Simulation summary

## monoclinic YAg2SbS4 (space group P2/m, #10), p-type carriers
HSE06+SOC results
maximum S²σ/τ at 300 K: 21 ×10¹⁰ W/(m K² s)
maximum S²σ/τ at 600 K: 57 ×10¹⁰ W/(m K² s)
maximum S²σ/τ at 900 K: 91 ×10¹⁰ W/(m K² s)